Nb3Au [Pm-3n]
functional: DFT-r2SCAN
volume of the unit cell (8 atoms): 142.1 Å³

Mo₄SiCN₂ [Pmm2, No. 25]
functional: DFT-PBEsol
volume of the unit cell: 89.39 Å³
number of atoms in the cell: 8
volume per atom: 11.17 Å³

MgNiO2 [Pmmm]
functional: N12
volume of the unit cell: 35.21 Å³
number of formula units Z: 1

ScNiAl2 [Cmcm]
functional: SevenNet-0 (machine-learned potential)
volume of the unit cell (Z = 4): 255.0 Å³
volume per atom: 15.94 Å³

SnSi₃Ge₄ [P4̄3m, No. 215]
functional: GFN1-xTB (tight binding)
volume of the unit cell: 192.6 Å³
number of atoms in the cell: 8

AgHg₂InSe₄ [Cm, No. 8]
functional: DFT-r2SCAN
volume of the unit cell (Z = 2): 460.5 Å³
volume per atom: 28.78 Å³

Nd₅AsSe₅ [C2/m, No. 12]
functional: DFT-r2SCAN
volume of the unit cell: 638.4 Å³
number of atoms in the cell: 22
volume per atom: 29.02 Å³

Al28BC21 [R3]
functional: DFT-r2SCAN
volume of the unit cell (hexagonal axes): 1688 Å³
number of formula units Z: 3

Cd₂SCl₂ [P3̄m1, No. 164]
functional: r²SCAN+D4
volume of the unit cell: 115.2 Å³
number of formula units Z: 1

AuGaS₂ [I4̄2d, No. 122]
functional: PET-MAD-S 1.6 (machine-learned potential)
volume of the unit cell (Z = 4): 337.7 Å³
volume per atom: 21.11 Å³

K₂TeAt₆ [I4/m, No. 87]
functional: DFT-PBEsol
volume of the unit cell: 776.2 Å³
number of atoms in the cell: 18

TlPdF3 [Pm-3m]
functional: DFT (LDA)
volume of the unit cell (Z = 1): 72.98 Å³